DFT results

We ran r²SCAN on TlNiPaS3 (space group Cmcm, #63) and found that its electron m* (∥ a) is 4.2 m_e, its electron effective mass along [001] is 13 m_e and its m_e*[010] is 21 m_e.
We ran r²SCAN+rVV10 on RbFe2Se3 (space group Cmcm, #63) and found that its electron effective mass along [001] is 3.5 m_e, its m_e*[010] is 4.9 m_e and its electron m* (∥ a) is 5.2 m_e.
When sarcopside-type Co3(PO4)2 (space group P21/c) is calculated with r²SCAN+U, the electron effective mass at 15° from the c axis is 8.9 m_e and the electron eff. mass (15° off the (100) normal) is 14 m_e.
We ran r²SCAN on Sr4Ce3PuN8 (space group R-3m, #166) and found that its ab-plane effective electron mass is 13 m_e and its electron effective mass along [001] is 13 m_e.
When K2Zn2AsP (space group P-6m2, #187) is calculated with r²SCAN+rVV10, the ab-plane effective electron mass is 0.11 m_e and the electron effective mass along [001] is 0.30 m_e.
We ran r²SCAN+U on Li3MnTeO6 (space group C2, #5) and found that its m_e*[010] is 5.5 m_e and its electron effective mass along a direction 12° from [101] is 41 m_e.
When Y3GaO6 (space group Cmc2_1, #36) is calculated with r²SCAN, the electron effective mass along [001] is 0.49 m_e, the electron m* (∥ a) is 0.50 m_e and the m_e*[010] is 0.52 m_e.
When Sr2HgNpS5 (space group Cmc2_1, #36) is calculated with r²SCAN+rVV10, the electron m* (∥ a) is 5.2 m_e, the electron effective mass along [001] is 19 m_e and the m_e*[010] is 36 m_e.
We ran r²SCAN+rVV10 on TlAgB2Br8 (space group R-3, #148) and found that its ab-plane effective electron mass is 0.61 m_e and its electron effective mass along [001] is 1.0 m_e.
We ran r²SCAN on Ba3Sr(C2O4)4 (space group P1, #1) and found that its electron effective mass along a direction 14° from [1−1−1] is 2.5 m_e, its electron effective mass m* along a direction tilted 19° from the reciprocal axis b* is 4.5 m_e and its electron effective mass along a direction 2° from [101] is 23 m_e.
When EuMgSi2O6 (space group C2/c) is calculated with r²SCAN, the electron effective mass along a direction 12° from [10−1] is 0.40 m_e and the electron effective mass perpendicular to that direction is 0.45 m_e.
When KAsF6 (space group R-3) is calculated with r²SCAN, the ab-plane effective electron mass is 0.94 m_e and the electron effective mass along [001] is 0.92 m_e.
We ran r²SCAN on barium tetrafluorostannate (space group Cmcm, #63) and found that its electron effective mass along [001] is 0.56 m_e and its electron m* (∥ a) is 5.0 m_e.
When Mg2TeS4 (space group Fdd2) is calculated with r²SCAN, the m_e*[010] is 0.32 m_e, the electron m* (∥ a) is 0.41 m_e and the electron effective mass along [001] is 0.79 m_e.
When BaSc(BO3)2 (space group C2/c) is calculated with r²SCAN, the electron effective mass along a direction 6° from [101] is 1.4 m_e, the m_e*[010] is 2.9 m_e and the electron effective mass along a direction 7° from [10−1] is 4.9 m_e.
When RaCrF4 (space group I4/mcm, #140) is calculated with r²SCAN+U, the ab-plane effective electron mass is 0.67 m_e and the electron effective mass along [001] is 0.59 m_e.
When RaSr2Y6O12 (space group P-6, #174) is calculated with r²SCAN, the ab-plane effective electron mass is 3.2 m_e and the electron effective mass along [001] is 0.23 m_e.
We ran r²SCAN on LiCuF3 (space group Cc) and found that its electron eff. mass (12° off the (100) normal) is 10 m_e, its electron effective mass at 12° from the c axis is 19 m_e and its m_e*[010] is 24 m_e.
We ran r²SCAN on Ba4RuRe2O12 (space group R-3m, #166) and found that its ab-plane effective electron mass is 1.8 m_e and its electron effective mass along [001] is 2.4 m_e.
When C10H24N2NiO6 (space group C2, #5) is calculated with r²SCAN+rVV10, the m_e*[010] is 13 m_e.
When ZnMnSi2O6 (space group C2/c, #15) is calculated with r²SCAN+U, the effective mass of electrons at an angle of 14° to the normal of the ab plane is 0.41 m_e, the m_e*[010] is 0.48 m_e and the effective mass m_n* for electrons 14° away from the a axis is 0.52 m_e.
When GdIrBr6 (space group C2, #5) is calculated with r²SCAN+rVV10, the electron effective mass along a direction 6° from [101] is 0.98 m_e, the m_e*[010] is 4.0 m_e and the electron effective mass along a direction 7° from [10−1] is 16 m_e.
We ran r²SCAN+rVV10 on C7H6CuN5 (space group P21) and found that its m_e*[010] is 4.0 m_e and its effective mass m_n* for electrons 6° away from the a axis is 25 m_e.
When Sr3Hf2VO9 (space group C2/m, #12) is calculated with r²SCAN+U, the electron effective mass along a direction 9° from [101] is 0.81 m_e, the m_e*[010] is 1.8 m_e and the electron effective mass at 26° from the c axis is 1.8 m_e.
When AgAlGeSe4 (space group I-4, #82) is calculated with r²SCAN+rVV10, the ab-plane effective electron mass is 0.71 m_e and the electron effective mass along [001] is 0.44 m_e.
We ran r²SCAN+rVV10 on KNa5Se3 (space group Cmcm, #63) and found that its m_e*[010] is 0.26 m_e, its electron effective mass along [001] is 0.27 m_e and its electron m* (∥ a) is 0.28 m_e.
We ran r²SCAN+rVV10 on LiInTeSe (space group Cc) and found that its electron effective mass along a direction 8° from [10−1] is 0.23 m_e, its m_e*[010] is 0.25 m_e and its electron effective mass along a direction 3° from [101] is 0.30 m_e.
We ran r²SCAN+rVV10 on Rb3Tb2TmTe6 (space group C2/m, #12) and found that its m_e*[010] is 0.41 m_e, its electron m* (∥ a) is 0.41 m_e and its out-of-plane (⊥ ab) electron effective mass m* is 0.71 m_e.
When Cs2NiPd3F12 (space group C2/m, #12) is calculated with r²SCAN+U, the effective mass m_n* for electrons 4° away from the a axis is 4.4 m_e, the effective mass of electrons at an angle of 4° to the normal of the ab plane is 19 m_e and the m_e*[010] is 47 m_e.
We ran r²SCAN on Na2PO2N (space group Cmc21) and found that its electron m* (∥ a) is 0.46 m_e, its m_e*[010] is 0.50 m_e and its electron effective mass along [001] is 0.61 m_e.
When Na2HgZrSe4 (space group P2/m, #10) is calculated with r²SCAN+rVV10, the m_e*[010] is 0.30 m_e, the electron effective mass along a direction 14° from [101] is 0.86 m_e and the electron effective mass along a direction 14° from [10−1] is 3.1 m_e.
When Ca2ZnSb2 (space group Pnma) is calculated with r²SCAN+rVV10, the m_e*[010] is 0.15 m_e, the electron m* (∥ a) is 0.86 m_e and the electron effective mass along [001] is 1.1 m_e.